Computed values

TlAgTeO3 [Iba2] by r2SCAN meta-GGA (remark: signs depend on the cell's orientation) => second harmonic generation (SHG) coefficient d31 7.97 pm/V, second harmonic generation (SHG) coefficient d33 -4.39 pm/V, second harmonic generation (SHG) coefficient d32 2.00 pm/V
Al2BaSiS6 [P1] by r2SCAN meta-GGA (remark: signs depend on the cell's orientation) => second harmonic generation (SHG) coefficient d11 6.81 pm/V, second harmonic generation (SHG) coefficient d23 -5.41 pm/V, second harmonic generation (SHG) coefficient d22 4.47 pm/V, second harmonic generation (SHG) coefficient d12 -4.19 pm/V, second harmonic generation (SHG) coefficient d33 4.16 pm/V, second harmonic generation (SHG) coefficient d16 3.80 pm/V